DFT results

tetragonal Pd<sub>9</sub>Ti<sub>2</sub>Zr in P4/mmm was studied in r2SCAN, where its absorption of a small sphere in water (400 to 700 nm) equals 8.2 μm²/μm³ and its absorption of a small sphere in water (700 to 1350 nm) equals 1.8 μm²/μm³.
monoclinic Nb<sub>7</sub>LaO<sub>12</sub> in P2<sub>1</sub>/c was studied in r2SCAN with spin–orbit coupling (remark: The undoped crystal's own electrons and holes change the coefficient by 10 μV/K or more up to 10¹⁹ per cm³ at 600 K and up to 10²⁰ at 900 K, and the second set's often at heavier doping and lower temperature too. Those values hang on the gap, and on giving electrons and holes the same relaxation time. r2SCAN usually makes a gap too narrow. In the DFT code and without spin-orbit coupling, HSE06 gives these bands a gap of 1.21 eV), where its undoped conductivity over relaxation time (best conducting, 300 K) equals 3.1e-05 ×10¹⁸ per Ω m s, its undoped conductivity over relaxation time (best conducting, 600 K) equals 0.020 ×10¹⁸ per Ω m s, its undoped conductivity over relaxation time (best conducting, 900 K) equals 0.18 ×10¹⁸ per Ω m s, its undoped conductivity over relaxation time (second, 300 K) equals 1.8e-05 ×10¹⁸ per Ω m s, its undoped conductivity over relaxation time (second, 600 K) equals 0.015 ×10¹⁸ per Ω m s and its undoped conductivity over relaxation time (second, 900 K) equals 0.15 ×10¹⁸ per Ω m s.
A (100)-oriented surface of tetragonal CaCs<sub>2</sub>Cl<sub>2</sub>I<sub>2</sub> in I4/mmm (13.5 Å film) was studied in PBEsol+D3(BJ), where its calculated band gap equals 4.07 eV.
Within r2SCAN, orthorhombic In<sub>3</sub>Zr<sub>2</sub>Hf<sub>3</sub> in Pmmm is found to have a formation energy of -0.28 eV/atom.
monoclinic VBaRbS<sub>4</sub> in P2<sub>1</sub>/m was studied in r2SCAN+rVV10, where its distance to the next valence band equals 0.07 eV.
Within r2SCAN+rVV10, a LuPd(110) [Pm-3m]/SrN<sub>6</sub>(011) [Fddd] junction is found to have a shortest distance across of 2.16 Å and an interface dipole of -0.20 eV.
Within PBEsol, monoclinic Hf<sub>3</sub>Co<sub>2</sub>Ge<sub>4</sub> in C2/m (remark: without LO-TO splitting) is found to have a highest zone-center phonon frequency of 319 cm-1.
Within r2SCAN, cubic ZrMg<sub>6</sub>O<sub>8</sub> in Fm-3m is found to have an electron Frohlich coupling of 1.89, an electron polaron binding of 157 meV, an electron polaron mass of 0.56 m_e and a mean longitudinal polar phonon of 81 meV.
tetragonal Fe<sub>6</sub>Ge<sub>2</sub>N in P4/mmm was studied in r2SCAN with spin–orbit coupling, where its spin magnetisation equals 0.69 T.
Within r2SCAN, InGaO3 in R-3 is found to have a static dielectric constant of 13.4.
Sc3Cu2Ga4 in C2/m was studied in r2SCAN, where its field gradient Vzz (Cu) equals 5.12 ×10²¹ V/m², its field gradient's asymmetry (Cu) equals 0.16, its quadrupole coupling size (Cu) equals 27.2 MHz and its highest NQR line (Cu) equals 13.7 MHz.
tetragonal ZrSc<sub>4</sub>N<sub>5</sub> in I4/m (-1% biaxial strain in the (100) plane) was studied in r2SCAN, where its density of states within about 0.2 eV of the Fermi level equals 0.140 states/eV per atom, its energy relative to the unstrained cell equals 3.776 meV/atom and its mean in-plane stress, positive in tension equals -5.371 GPa.
Sr2PdRhO6 in C2/m was studied in r2SCAN, where its site moments (Pd) equals 0.22 μB and its site moments (Rh) equals 1.04 μB.
Within r2SCAN, Ba6Au3N2 in I4/mmm is found to have a states at the Fermi level per eV per atom of its element (Ba 5d) of 0.56, a states at the Fermi level per eV per atom of its element (Au 5d) of 0.023 and a states at the Fermi level per eV per atom of its element (N 2p) of 0.21.
PdNi2In in P4/mmm was studied in r2SCAN+rVV10, where its density of states within about 0.2 eV of the Fermi level equals 0.709 states/eV per atom, its mean Fermi velocity equals 3.133 10⁵ m/s, its spin polarisation near the Fermi level equals -66.64 % and its largest spin moment on one atom equals 0.442 μB.
Within r2SCAN+U, NaMnZr2F11 in C2/m is found to have a mean electron effective mass of 6.30 m_e.
trigonal FeMnCsO<sub>6</sub> in P-31m was studied in PBEsol+DMFT (remark: not the ground state), where its largest lasting moment of a d shell in the paramagnet equals 2.055 μB and its largest instantaneous moment of a d shell equals 2.588 μB.
Within r2SCAN with spin–orbit coupling, CdInPSe in R3m (remark: The undoped crystal's own electrons and holes change the coefficient by 10 μV/K or more up to 10¹⁸ per cm³ at 900 K, and the second set's often at heavier doping and lower temperature too. Those values hang on the gap, and on giving electrons and holes the same relaxation time. r2SCAN usually makes a gap too narrow. HSE06 gives these bands a gap of 1.29 eV) is found to have a undoped conductivity over relaxation time (600 K) of 0.00040 ×10¹⁸ per Ω m s and a undoped conductivity over relaxation time (900 K) of 0.016 ×10¹⁸ per Ω m s.
TaNbV2Ni2 in Amm2 was studied in r2SCAN, where its mean Bader charge (Ta) equals 0.59 e, its mean Bader charge (Nb) equals 0.67 e, its mean Bader charge (V) equals 0.31 e and its mean Bader charge (Ni) equals -0.94 e.
tetragonal BiRh<sub>4</sub>Sr<sub>2</sub>As<sub>3</sub> in P-4m2 was studied in r2SCAN, where its net spin moment (with spin-orbit coupling) equals 0.49 μB per formula unit.
tetragonal LaBaS<sub>2</sub>F in P4/nmm (+1% biaxial strain in the (100) plane, other dimensions held) was studied in HSE06, where its calculated smallest direct gap equals 1.360 eV, its energy relative to the unstrained cell equals 1.979 meV/atom and its mean in-plane stress, positive in tension equals 1.190 GPa.
rhombohedral Ta<sub>2</sub>CSe<sub>2</sub> in R-3m was studied in r2SCAN+rVV10, where its interband ε2 (0.5 eV) equals 43, its interband ε2 (0.75 eV) equals 41, its interband ε2 (1 eV) equals 27, its interband ε2 (1.25 eV) equals 12, its interband ε2 (1.5 eV) equals 7.3 and its interband ε2 (2 eV) equals 7.6.
Within PBEsol, Ba2Pd6SiAs in R-3m is found to have a density of states within about 0.4 eV of the Fermi level of 0.362 states/eV per atom.
cubic GeSi<sub>4</sub>S<sub>6</sub> in F-43m was studied in TASK, where its calculated excess of the least direct gap over the band gap in TASK equals 0.00 eV.